When Ni4Si4Ta3 in Immm is calculated with r2SCAN, the absorption cross section per unit volume of a small sphere in water from 400 to 700 nm is 11 μm²/μm³ and the absorption cross section per unit volume of a small sphere in water from 700 to 1350 nm is 5.4 μm²/μm³. We ran r²SCAN+rVV10 on monoclinic tantalum trisulfide in P21/m and found that its absorption cross section per unit volume of a small sphere in water from 400 to 700 nm is 5.3 μm²/μm³ and its absorption cross section per unit volume of a small sphere in water from 700 to 1350 nm is 3.9 μm²/μm³. We ran r2SCAN on Zr3ZnAl3 in C2/m and found that its absorption cross section per unit volume of a small sphere in water from 400 to 700 nm is 14 μm²/μm³ and its absorption cross section per unit volume of a small sphere in water from 700 to 1350 nm is 6.3 μm²/μm³. We ran r2SCAN on Al8Sc3Y in P3m1 and found that its absorption cross section per unit volume of a small sphere in water from 400 to 700 nm is 12 μm²/μm³ and its absorption cross section per unit volume of a small sphere in water from 700 to 1350 nm is 4.9 μm²/μm³. We ran r2SCAN on Cu3Mg2 in Cmce and found that its absorption cross section per unit volume of a small sphere in water from 400 to 700 nm is 21 μm²/μm³ and its absorption cross section per unit volume of a small sphere in water from 700 to 1350 nm is 1.8 μm²/μm³. We ran r2SCAN on Rh4GaSb in Cmcm and found that its absorption cross section per unit volume of a small sphere in water from 400 to 700 nm is 14 μm²/μm³ and its absorption cross section per unit volume of a small sphere in water from 700 to 1350 nm is 3.4 μm²/μm³. We ran r2SCAN on tetragonal Ru2Sn3 and found that its absorption cross section per unit volume of a small sphere in water from 400 to 700 nm is 9.1 μm²/μm³ and its absorption cross section per unit volume of a small sphere in water from 700 to 1350 nm is 2.2 μm²/μm³. When CuIr5S8 in F-43m is calculated with r2SCAN, the absorption cross section per unit volume of a small sphere in water from 400 to 700 nm is 9.9 μm²/μm³ and the absorption cross section per unit volume of a small sphere in water from 700 to 1350 nm is 8.0 μm²/μm³. When Ni3Pt in Pmmm is calculated with r2SCAN, the absorption cross section per unit volume of a small sphere in water from 400 to 700 nm is 13 μm²/μm³ and the absorption cross section per unit volume of a small sphere in water from 700 to 1350 nm is 3.2 μm²/μm³. We ran r2SCAN on BaCaZn3 in Cmcm and found that its absorption cross section per unit volume of a small sphere in water from 400 to 700 nm is 44 μm²/μm³ and its absorption cross section per unit volume of a small sphere in water from 700 to 1350 nm is 5.1 μm²/μm³. We ran r2SCAN on Ge4LaPd4Sr2 in Immm and found that its absorption cross section per unit volume of a small sphere in water from 400 to 700 nm is 27 μm²/μm³ and its absorption cross section per unit volume of a small sphere in water from 700 to 1350 nm is 7.9 μm²/μm³. When CoPt3 in R-3m is calculated with r2SCAN, the absorption cross section per unit volume of a small sphere in water from 400 to 700 nm is 12 μm²/μm³ and the absorption cross section per unit volume of a small sphere in water from 700 to 1350 nm is 2.5 μm²/μm³.